Computed values

At the r²SCAN level, Ga₂AuBa₆N (P2₁/c) shows an energy above hull of 74 meV/atom, a cohesive energy of 3.09 eV/atom, a states at Fermi level of 0.40 per eV per atom, an unenhanced Sommerfeld coefficient of 9.4 mJ/(mol K²), a density of 5.11 g/cm³ and a formation energy with spin-orbit coupling of -0.472 eV/atom.

According to r2SCAN, quasi-harmonic to first order, at constant pressure, with the electrons' part, if any, PdTcAs₆ (Pn3̄) has a heat capacity at constant pressure at 300 K by r2SCAN of 192.0 J/(mol K).

According to PBEsol+DMFT, Cu₂Sr₂O₅ (Pbam) has an electronic heat capacity coefficient γ of 3.303 mJ/(mol K²).

According to r2SCAN+rVV10, SnCdCu₂Te₃S (Cm) has a vibrational entropy (50 K) of 59.2 J/(mol K), a vibrational entropy (100 K) of 140.8 J/(mol K), a vibrational entropy (200 K) of 256.0 J/(mol K), a vibrational entropy (298 K) of 331.2 J/(mol K), a vibrational entropy (600 K) of 467.2 J/(mol K) and a vibrational entropy (1000 K) of 568.8 J/(mol K).

According to r²SCAN, dysprosium stannate (Dy₂Sn₂O₇) (Fd3̄m) has an isochoric heat capacity (50 K) of 37 J/(mol K), an isochoric heat capacity (100 K) of 92 J/(mol K), an isochoric heat capacity (200 K) of 172 J/(mol K), an isochoric heat capacity (298 K) of 213 J/(mol K), an isochoric heat capacity (600 K) of 255 J/(mol K) and an isochoric heat capacity (1000 K) of 267 J/(mol K).

At the r²SCAN level, MoRu3Ga2 (P4/mmm) shows an energy above hull of 56 meV/atom, a cohesive energy of 5.28 eV/atom, a states at Fermi level of 0.69 per eV per atom, an unenhanced Sommerfeld coefficient of 9.78 mJ/(mol K²) and a density of 10.74 g/cm³.

At the r²SCAN level, PtMg₃Sr (P2₁/m) shows an energy above hull of 83 meV/atom, a cohesive energy of 2.97 eV/atom, a states at Fermi level of 0.43 per eV per atom, an unenhanced Sommerfeld coefficient of 5.10 mJ/(mol K²), a density of 4.78 g/cm³ and a formation energy with spin-orbit coupling of -0.429 eV/atom.

At the r2SCAN+rVV10 level, amorphous Si-B-Al-O (cation ratio Si:B:Al = 62:31:7) (remark: a learned potential made the glass) shows a vibrational entropy at 300 K of 1.68 k_B per atom and a zero-point energy of 111 meV/atom.

According to r2SCAN, quasi-harmonic to first order, at constant pressure, with the electrons' part, if any, Rh4InAs3 (Imm2) has a heat capacity at constant pressure at 300 K by r2SCAN of 193.6 J/(mol K).

At the r2SCAN+rVV10 level, Sb₄As₃ (R3̄m) shows an energy above hull of 18 meV/atom, a cohesive energy of 2.90 eV/atom, a states at Fermi level of 0.11 per eV per atom, an unenhanced Sommerfeld coefficient of 1.82 mJ/(mol K²), a density of 6.33 g/cm³ and a formation energy with spin-orbit coupling of 0.011 eV/atom.

At the r2SCAN+rVV10 level, Ti₃Pb₂O₈ (C2/m) shows a vibrational entropy (50 K) of 34 J/(mol K), a vibrational entropy (100 K) of 90 J/(mol K), a vibrational entropy (200 K) of 199 J/(mol K), a vibrational entropy (298 K) of 291 J/(mol K), a vibrational entropy (600 K) of 489 J/(mol K) and a vibrational entropy (1000 K) of 647 J/(mol K).

At the r²SCAN level, Ti₃Y₄GeO₁₄ (R3̄m) shows an isochoric heat capacity (50 K) of 62 J/(mol K), an isochoric heat capacity (100 K) of 165 J/(mol K), an isochoric heat capacity (200 K) of 332 J/(mol K), an isochoric heat capacity (298 K) of 420 J/(mol K), an isochoric heat capacity (600 K) of 508 J/(mol K) and an isochoric heat capacity (1000 K) of 535 J/(mol K).